{"formula": "hexagonal ZrNb2N3", "sg": "P-6m2, No. 187", "xc": "HSE06", "DOS near E_F (about ±0.4 eV) [states/eV per atom]": 0.227}
{"formula": "rhombohedral Ag6PtF12", "sg": "R-3, No. 148", "xc": "r2SCAN", "net magnetization [μB/atom]": 0.11}
{"formula": "orthorhombic Rb2Se3", "sg": "Cmc21, No. 36", "case": "conduction electrons", "xc": "r²SCAN + SOC", "remark": "The undoped crystal's own electrons and holes change the coefficient by 10 μV/K or more up to 10¹⁸ per cm³ at 900 K, and the second set's often at heavier doping and lower temperature too. Those values hang on the gap, and on giving electrons and holes the same relaxation time. r2SCAN usually makes a gap too narrow. HSE06 gives these bands a gap of 1.55 eV", "absolute Seebeck coefficient S(T = 300 K) at doping level N = 1e+18 cm⁻³ [uV/K]": -469, "absolute Seebeck coefficient S(T = 300 K) at doping level N = 1e+19 cm⁻³ [uV/K]": -274, "absolute Seebeck coefficient S(T = 300 K) at doping level N = 1e+20 cm⁻³ [uV/K]": -108, "absolute Seebeck coefficient S(T = 300 K) at doping level N = 1e+21 cm⁻³ [uV/K]": -20}
{"formula": "monoclinic MgZn4InAlO8", "sg": "Pm, No. 6", "xc": "HSE06", "calculated minimum direct energy gap [eV]": 2.94}
{"formula": "orthorhombic bismuth oxysulfide (Bi2O2S)", "sg": "Pnnm, No. 58", "xc": "r2SCAN", "dω_max/dP [cm-1/GPa]": 1.7, "Gruneisen parameter of the highest phonon mode": 0.16, "bulk modulus [GPa]": 54}
{"formula": "orthorhombic RbPdH2", "sg": "Cmcm, No. 63", "xc": "r2SCAN", "Pd quadrupolar coupling magnitude [MHz]": 269, "frequency of the uppermost Pd NQR line [MHz]": 74.0, "H-site V_zz [×10²¹ V/m²]": -0.54, "(V_xx − V_yy)/V_zz at the H site": 0.39, "H quadrupolar coupling magnitude [MHz]": 0.037, "frequency of the uppermost H NQR line [MHz]": 0.031}
{"formula": "CdS(110) (F-43m) on CuI(110) (F-43m)", "xc": "r²SCAN+rVV10", "work of interfacial separation [J/m²]": 0.846, "minimum interfacial distance [Å]": 2.22, "interfacial dipole energy [eV]": 0.0954}
{"formula": "grattarolaite (Fe3O3(PO4))", "sg": "R3m, No. 160", "xc": "r²SCAN+U", "C11 [GPa]": 205, "C12 [GPa]": 110, "C13 [GPa]": 131, "C33 [GPa]": 266, "C44 [GPa]": 63.6, "C14 [GPa]": -10.3}
{"formula": "cubic TbCu4Au", "sg": "F-43m, No. 216", "xc": "r2SCAN", "remark": "metallic, and in good metals electrons carry most of the heat", "ratio of bulk to shear moduli (K/G)": 3.04, "v_l [km s⁻¹]": 4.08, "transverse sound velocity [km s⁻¹]": 1.95, "average sound speed v_avg [km s⁻¹]": 2.20, "Debye temperature [K]": 267, "minimum lattice thermal conductivity [W m-1 K-1]": 0.74}
{"formula": "orthorhombic NdPtAl", "sg": "Pnma, No. 62", "xc": "r2SCAN", "SC gap with 4f magnetism ignored [meV]": 0.23, "relative spread of the superconducting gap, neglecting 4f magnetic moments [%]": 28, "superconducting penetration depth λ_L (4f moments omitted) [nm]": 76, "superconducting coherence length without 4f magnetic moments [nm]": 220, "electronic specific heat coefficient γ including electron-phonon enhancement [mJ/(K² mol of formula units)]": 7.0, "N(E_F) for both spins [per eV per atom]": 0.62}
{"formula": "orthorhombic Cs8As2Se", "sg": "Immm, No. 71", "xc": "r²SCAN+rVV10 shifted to the HSE06 gap", "static refractive index n(0)": 2.47, "high-frequency dielectric constant": 6.11, "refractive index at 589 nm": 2.87, "birefringence Δn at long wavelengths": 0.093, "birefringence at 589 nm": 0.757, "absorption threshold for vertical transitions at α = 1 μm⁻¹ [eV]": 1.54}
{"formula": "tetragonal Rh2TaSn", "sg": "I4/mmm, No. 139", "xc": "r2SCAN", "ħω_p [eV]": 3.64, "v_F,rms [×10⁵ m/s]": 3.53, "electrical resistivity times electron MFP [×10⁻¹⁶ Ω m²]": 14.8, "lowest plasma frequency ω_p [eV]": 3.61, "maximum Drude plasma frequency [eV]": 3.66, "resistivity scaling figure of merit ρλ for the best axis [×10⁻¹⁶ Ω m²]": 14.0}